r²SCAN+DMFT at 600 K with a fixed double counting, paramagnetic, from the conductivity under 0.5 eV run on cubic Co2NbSn, double counting: fixed, bands: r2scan, kelvin: 600, wavelength: 5000 finished: DMFT plasma frequency from the optical conductivity below 0.5 eV = 3.11 eV